Simulation summary

When ordered GaP0.4Sb0.6 [I-4m2] is calculated with r²SCAN, the lowest optical-branch frequency at the BZ center (negative for an imaginary mode) is 50.74 1/cm.

We ran r2SCAN+U on V2O3F3 [P1] and found that its highest spin moment in any atom-centred sphere is 0.66 μ_B.

We ran r²SCAN on Au2Ga [P21/m] and found that its V_zz at the Ga nucleus is -4.24 ×10²¹ V/m², its EFG asymmetry (Ga) is 0.23, its magnitude of the Ga quadrupole coupling constant is 17.5 MHz and its max. NQR freq. (Ga) is 8.85 MHz.

We ran r²SCAN on Nb6MnRh [I4/mmm] and found that its orbital-resolved DOS at E_F for Nb 4d (eV⁻¹ per Nb atom) is 0.56, its orbital-resolved DOS at E_F for Mn 3d (eV⁻¹ per Mn atom) is 0.61 and its orbital-resolved DOS at E_F for Rh 4d (eV⁻¹ per Rh atom) is 0.30.

When C20H14Te2 [C2/c] is calculated with r2SCAN+rVV10, the energy above hull (E_hull) is 186 meV atom⁻¹, the cohesive energy is 5.27 eV/atom, the crystallographic density D_x is 2.14 g/cm³ and the formation energy per atom including spin-orbit coupling is 0.061 eV/atom.

When CoInIrS4 [C2/m] is calculated with r2SCAN+rVV10, the max. atomic moment is 2.31 μ_B, the magnetization is 0.00 T and the energy advantage of parallel spin alignment over the best alternative arrangement is -27 meV per magnetic atom.

When Y3BiO7 [Cmcm] is calculated with Boltzmann equation in r2SCAN, the relative coherence contribution to the lattice thermal conductivity at 300 K (BTE, r2SCAN) is 19.56 %, the max/min LTC anisotropy at 300 K (DFT-r2SCAN + BTE) is 1.38, the smallest eigenvalue of the κ_L tensor at 300 K (r2SCAN-BTE) is 2.45 W/(m K), the ⟨Γ/ω⟩ (phonon BTE, r2SCAN, 300 K) is 5.87 % and the isotropic average of the lattice thermal conductivity at 300 K at the r2SCAN level is 2.81 W/(m K).

We ran r2SCAN+U and HSE06 on MgMnTi2O6 [R3] and found that its max. thickness-shear k² is 0.1 %, its maximum clamped-film piezoelectric constant e_31,f is 0.17 C/m² and its largest energy harvesting figure of merit e_31,f²/ε is 0.14 GPa.